Y3Ir2PdIn2Sn (space group Amm2), (011) surface, ending in In over Ir | r2SCAN | work function 4.16 eV
La3TiAs5 (space group P63/mcm) | HSE06 + SOC | undoped Seebeck coefficient with scattering by density of states (300 K) -7 μV/K | undoped Seebeck coefficient with scattering by density of states (600 K) 12 μV/K | undoped Seebeck coefficient with scattering by density of states (900 K) 24 μV/K
AgAuSe2Te2 (space group P2/c) | r2SCAN+rVV10 | net magnetic moment 0.00 μB per atom
KS2Tb (space group R-3m), S(i), growth conditions most conducive to defect formation | r2SCAN+rVV10 with HSE06 band edges (remark: further charges may be stable) | formation energy with Fermi level in mid gap 1.48 eV
MgO6Zn5(100) slab (space group C2/m), t_film = 19.1 Å | r2SCAN+D4 | surface energy 1.05 J/m²
NbPTi2 (space group Cmcm) | r2SCAN | bulk modulus 173 GPa
CoMn2Pd9 (space group P4/mmm) | r2SCAN | site moments (Mn) 4.16 μB | site moments (Co) 2.35 μB
BaF6Te (space group Fdd2) | r2SCAN | mean Bader charge (Ba) 1.76 e | mean Bader charge (Te) 2.79 e | mean Bader charge (F) -0.76 e